{"compound": "cubic Pb6SiO8", "space_group": "F-43m", "method": "r2SCAN meta-GGA", "cell volume V [Å³]": 1206, "number of atoms in the cell": 60}